formula & symmetry & functional & remark & ΔHf [eV atom⁻¹] \\
\hline
orthorhombic Ba3In2S4Te2 & Imm2 & r²SCAN & - & -1.61 \\
orthorhombic CdMgSSe & Pmn21 & r2SCAN+D3(BJ) & doubtful: it includes the strain energy of another functional's geometry & -1.17 \\